r²SCAN run on Ca-Ni compound Ca3Ni2 in #148 finished: imaginary part of the interband dielectric function at 0.5 eV = 61, imaginary part of the interband dielectric function at 0.75 eV = 44, imaginary part of the interband dielectric function at 1 eV = 31, imaginary part of the interband dielectric function at 1.25 eV = 25, imaginary part of the interband dielectric function at 1.5 eV = 19, imaginary part of the interband dielectric function at 2 eV = 14
MS2 run on Zn-Ga compound Zn3Ga in #139 finished: cell volume per atom = 15 Å³ per atom
r²SCAN+rVV10 run on ordered Rb1.5Li0.5NpSe3 in #12 finished: absolute value of the spin moment μS at the Np site (SOC included) = 2.88 μB
r²SCAN run on dialuminum trisulfide in #9, temperature: 600 K finished: wavenumber below which modes carry 50% of the heat in a polycrystal with 100 nm grains = 71 cm⁻¹, wavenumber below which modes carry 90% of the heat in a polycrystal with 100 nm grains = 189 cm⁻¹
r²SCAN run on Mg-Pd-Au compound MgPd2Au in #123 finished: bulk modulus B0 = 140 GPa
vdW-DF2 run on Ba2Sr4N3H3 in C2/m (remark: doubtful) finished: mh* (harmonic average over directions) = 3.556 m_0
PET-OMAD-S (machine-learned potential) run on Ba2HfPdO6 (barium hafnium palladium oxide) in #225 (remark: without LO-TO splitting) finished: highest Γ-point phonon frequency = 734 cm⁻¹
r²SCAN+rVV10 run on Co2ZnGa4Si (cobalt zinc gallium silicide) in #3 finished: crystallographic density Dx = 6.98 g/cm^3, E_coh per atom = 3.74 eV per atom, density of states at the Fermi level = 0.139 per eV per atom
r²SCAN+rVV10 run on a-Ta2O5-Bi2O3 (47 mol% Bi2O3, balance Ta2O5) (remark: a learned potential made the glass) finished: Cahill-Watson-Pohl minimum thermal conductivity at T = 300 K = 0.60 W m-1 K-1, high-temperature amorphous limit of thermal conductivity (Cahill–Pohl) = 0.63 W m-1 K-1, compressional wave velocity = 3.34 km/s, shear-wave velocity VS = 1.79 km/s
r²SCAN+U run on NaCu2UCl8 (sodium copper uranium chloride) in #2 finished: net magnetization = 0.0 μB/atom
r²SCAN+rVV10 run on MnRhZr2Te2 (manganese rhodium zirconium telluride) in #115 finished: formation energy = -0.7 eV per atom
r²SCAN with HSE06 band edges run on barium aluminum borate difluoride in #190, boron vacancy defect, in the growth regime where the defect forms most readily finished: midgap formation energy = 3.88 eV
r²SCAN run on beta1-NiZn in #123 finished: vibrational contribution to the free energy at 50 K = 34 meV per atom, vibrational contribution to the free energy at 100 K = 31 meV per atom, vibrational contribution to the free energy at 200 K = 15 meV per atom, vibrational contribution to the free energy at 298 K = -11 meV per atom, vibrational contribution to the free energy at 600 K = -135 meV per atom, vibrational contribution to the free energy at 1000 K = -359 meV per atom
r²SCAN+rVV10 run on 4Hc-TaSe2 in P63mc finished: Ta RMS displacement per axis at 0 K = 0.030 Å, Se RMS displacement per axis at 0 K = 0.038 Å
r²SCAN+rVV10 run on BaSrTi2O6(100) [perovskite (110)]/BaMgF4(010) finished: separation work = 0.817 J m⁻², d_min (film–substrate) = 2.55 Å, interface dipole = 0.140 eV
r²SCAN run on scandium dioxide in #12 finished: ion-clamped dielectric constant = 4.47, ionic contribution to the dielectric constant = 8.14, optical refractive index = 2.12, optical anisotropy Δn = 0.192, sub-bandgap reflectance = 0.128, electronic polarizability = 4.05 Å³ per formula unit